Computed values

Cs2VF2Br4 in I4/mmm, No. 139
functional: LDA+U
remark: another spin order may be lower
net magnetic moment: 1.00 μB/formula unit

Hg2PO3F in Cm, No. 8
functional: vdW-DF3-opt2
net magnetic moment: 0.00 μB/formula unit

Tl2Se2S in Cmc21, No. 36
functional: r2SCAN+rVV10
net magnetic moment: 0.00 μB/formula unit

CoNiAg in I4mm, No. 107
functional: TPSS
remark: another spin order may be lower
net magnetic moment: 2.38 μB/formula unit

La5Al12 in Immm
functional: r²SCAN
net magnetic moment: 0.00 μB/formula unit

CrTi3(PO4)6 in R3, No. 146
functional: HSE06
net magnetic moment: 0.00 μB/formula unit

FePdOCl3 in Pmn21, No. 31
functional: r2SCAN+U+rVV10
net magnetic moment: 0.00 μB/formula unit

CdSc8S4 in I4/m, No. 87
functional: r²SCAN
net magnetic moment: 0.00 μB/formula unit

La3Sb in Pm-3m, No. 221
functional: r2SCAN+rVV10
net magnetic moment: 0.00 μB/formula unit

NaLi2Pb in Fm-3m, No. 225
functional: r²SCAN
net magnetic moment: 0.00 μB/formula unit

ScNi3Ru3P4 in Pm
functional: PBEsol
net magnetic moment: 0.00 μB/formula unit

Hf3NbN in Pm-3m, No. 221
functional: r²SCAN
net magnetic moment: 0.00 μB/formula unit

Cu11O12 in P-1, No. 2
functional: r2SCAN+U+rVV10
net magnetic moment: 0.00 μB/formula unit

CoPt4Ni3 in I4/mmm, No. 139
functional: TASK
net magnetic moment: 6.55 μB/formula unit

Ba3ZrS5 in P4/mmm
functional: r2SCAN+rVV10
net magnetic moment: 0.00 μB/formula unit

MoSeBr in F-43m, No. 216
functional: r2SCAN+rVV10
net magnetic moment: 0.00 μB/formula unit